DFT results

compound	space group	method	result
Ac2 Al3 Si1	Pmm2, no. 25	r2SCAN	heat of formation -0.57 eV per atom
Pt6FeCo5	Immm	PBEsol	V/N 13.2 Å³ per atom
Cl9 Cs3 W2	P63/mmc, no. 194	HSE06	calculated bandgap energy 3.18 eV
film of Co(0001) on rutile-structured ZnF2(110)	-	r2SCAN+rVV10 with HSE06 band edges	n-type SBH 1.41 eV
Co2 Hf1 Zn1	P4/mmm, no. 123	r2SCAN	largest sphere-integrated spin magnetic moment 1.07 μ_B; stabilization energy of the best altermagnetic state over the best competing magnetic state -23 meV per magnetic atom
calcium magnesium silicide (CaMgSi)	P4/nmm, no. 129	LDA	heat of formation -0.46 eV per atom
Ga1 Pt1 Sc1 Ti1	P4mm, no. 99	HSE06	B_0 128 GPa
Hf2RhHg3	P4mm	PET-MAD-S 1.6 (machine-learned potential)	heat of formation -0.23 eV per atom